formula & symmetry & functional & result \\
\hline
In8ZnLa2 & P4/mmm & r2SCAN & La 5d partial density of states at the Fermi level per eV per La atom 0.50; La 4f partial density of states at the Fermi level per eV per La atom 0.14; Zn 3d partial density of states at the Fermi level per eV per Zn atom 0.014; In 5s partial density of states at the Fermi level per eV per In atom 0.088; In 5p partial density of states at the Fermi level per eV per In atom 0.30 \\
cubic PbSe(111) with a rhombohedral Sb2Te2Se(0001) overlayer & - & r2SCAN+rVV10 & work of interfacial separation 0.351 J/m²; closest atomic contact across the interface 3.47 angstrom; interface dipole (ID) 0.435 eV \\
CaNiP2O7 & P-1 & r2SCAN+U & elastic tensor component C11 141 GPa; elastic tensor component C12 44.2 GPa; elastic tensor component C13 73.6 GPa; elastic tensor component C22 182 GPa; elastic tensor component C23 40.7 GPa; elastic tensor component C33 180 GPa \\
C8H24Cl2N2Si4 & P21/c & r2SCAN+rVV10 & m*_DOS (electrons) 0.56 m_0; conduction band effective density of states Nc at 300 K 1e+19 cm⁻³; E_CB2 − E_CB1 0.60 eV; effective mass of a hole (m*h) 7.6 m_0; m*_DOS,h 5.8 m_0; effective density of states in the valence band at 300 K 3.5e+20 cm⁻³ \\